Simulation summary

Within SevenNet-l3i5 (machine-learned potential), Cu3CoTi4 (I4mm) (-0.8% isotropic strain within the (001) plane) is found to have an energy relative to the unstrained cell of 0.846 meV/atom and a mean in-plane stress, positive in tension of -1.168 GPa. Within PET-MAD-S 1.6 (machine-learned potential), HgRb2Cs2Sb2 (R-3m) (biaxially strained by +2% in the (0001) plane, cell otherwise fixed) is found to have an energy relative to the unstrained cell of 2.940 meV/atom and a mean in-plane stress, positive in tension of 0.428 GPa.